DFT results

Crystal & Space group & Case & Functional & Remark & Result \\
\hline
Al$_{2}$Fe$_{2}$IrRhTi$_{2}$ & P$\bar{4}$m2 & neutral Ti antisite on the Rh site, 32-atom supercell & MS1 & - & net spin moment of the cell 1 μB; largest spin moment on one atom 0.695 μB \\
HfTiO4 & P-1 & Ce on Hf's site & HSE & - & zero phonon line (hole capture at charge -1) 3.28 eV; relaxation energy (hole capture at charge -1) 0.95 eV; mean phonon energy (hole capture at charge -1) 79 meV; lower bound on the Huang Rhys factor (hole capture at charge -1) 12.0; classical barrier to nonradiative capture (hole capture at charge -1) 1.44 eV; emission peak if radiative (hole capture at charge -1) 2.33 eV \\
CoGe$_{3}$Hf$_{2}$Pd$_{3}$ & Amm2 & - & optB88-vdW & - & density of states within about 0.2 eV of the Fermi level 0.591 states/eV per atom \\
Nd(HSeO$_{3}$)(SeO$_{3}$)·2H$_{2}$O & P2$_{1}$2$_{1}$2$_{1}$ & - & r2SCAN+rVV10 & - & hole mass (along c) 5.6 m_e; hole mass (along a) 6.4 m_e; hole mass (along b) 7.8 m_e \\
chalcopyrite CuGaS$_{2}$ & I$\bar{4}$2d & uniaxial strain ε = -1% along [110] & HSE & - & mean transverse strain 0.163 % \\
Cu$_{2}$LaNi$_{3}$ & Cmmm & - & r²SCAN & - & field gradient Vzz (La) 7.10 ×10²¹ V/m²; field gradient's asymmetry (La) 0.17; quadrupole coupling size (La) 35.4 MHz; highest NQR line (La) 7.56 MHz; field gradient Vzz (Cu) 5.73 ×10²¹ V/m²; field gradient's asymmetry (Cu) 0.85 \\
Y4PTeSe2 & P2/m & - & r2SCAN+rVV10 & - & interband ε2 (3 eV) 3.8; interband ε2 (5 eV) 8.5 \\
Ge$_{6}$Nb$_{2}$Ti & C222 & neutral vacancy on the Ge sublattice (next to 5 Ge, 2 Nb and 3 Ti), 36-atom supercell & LDA & - & density of states within about 0.4 eV of the Fermi level 0.405 states/eV per atom \\
KO$_{12}$Sb$_{3}$Zn$_{4}$ & R3 & - & r²SCAN & - & highest polar longitudinal frequency 722 cm-1 \\
Li$_{4}$Np$_{3}$S$_{8}$Y & R$\bar{3}$m & - & r²SCAN & - & magnetisation 0.41 T \\
CaZn2 & Imma & - & r²SCAN & - & energy given off on taking up solid Al 0.37 eV per Al atom; mass that the first step takes up as Al 31.6 % \\
hexagonal WN(10$\bar{1}$2) contact to cubic MgO(100), lattice match 2 & - & - & r2SCAN+rVV10 with HSE06 band edges & this method failed a lab check: a barrier's change between two metals on one substrate & electron barrier 2.79 eV; hole barrier 3.90 eV \\